With DFT-r2SCAN, we obtain for cubic Fe2Rh6B (space group Fm-3m, cubic) a ħω_p (intraband, unscreened) of 5.03 eV, a lowest plasmon energy of 20.83 eV, a LSPR quality factor −ε′/ε″ (λ = 633 nm) of 0.41, an opaque-surface solar absorptance α_sol of 30 %, a VLT (10 nm film) of 13 % and an average imaginary part of the interband relative permittivity (800–2500 nm) of 59.
With DFT-r2SCAN, we obtain for monoclinic Mg3InN3 (space group P2/m, monoclinic) a calculated E_gap of 1.45 eV.
With DFT-r2SCAN, we obtain for spinel MnSc2S4 an average partial charge on manganese by Bader partitioning of 1.28 e, an average partial charge on scandium by Bader partitioning of 1.89 e and an average partial charge on sulfur by Bader partitioning of -1.27 e.
With DFT-r2SCAN, we obtain for trigonal La3In2Ga (space group P-3m1, trigonal) (+1.5% uniaxial strain along [11-20]) a lowest zone-centre optic mode frequency (negative when imaginary) of 58.71 cm⁻¹.
With DFT-HSE06, we obtain for rhombohedral Na2CaHf3O8 (space group R3m, rhombohedral) a calculated minimum direct band gap of 5.98 eV, a calculated band gap with SOC of 5.76 eV and a calculated min. direct gap (incl. SOC) of 5.95 eV.
With DFT-r2SCAN, we obtain for orthorhombic TiWRu6Al4 (space group Pmma, orthorhombic) (2 + 2 superlattice) an avg. distance from W to its 8 NNs of 2.610 angstrom.
With DD-r²SCANH, we obtain for a neutral Pb-on-Ca antisite in Ca2PbI6 (space group P-31m) (27-atom cell) a calculated maximum gap around the Fermi energy of 4.651 eV and a calculated E_LUMO − E_HOMO of 4.651 eV.
Calculations on tetragonal Ta2ReSi (space group P42/nbc, tetragonal) with DFT-r2SCAN yield a ΔHf of -0.40 eV atom⁻¹.
With r²SCAN+rVV10, we obtain for the 1T-TaS2/single-layer WSSe (S side down) junction a Wad (unrelaxed) of 0.309 J m⁻², a vertical distance between the monolayer and the surface of 3.24 angstrom and a work function Φ of the contact of 5.19 eV.
With DFT-r2SCAN, we obtain for Ta3InB2 (space group P63/mmc) an average volume per atom of 15.0 A^3/atom.
Calculations on hexagonal TiRuGe (space group P-6m2, hexagonal) with SevenNet-l3i5 (machine-learned potential) yield a lowest zone-centre optic mode frequency (negative when imaginary) of -51.22 cm⁻¹.
Calculations on monoclinic K3La2InS6 (space group C2/m, monoclinic) with r²SCAN+rVV10 yield a ΔHf of -1.81 eV atom⁻¹.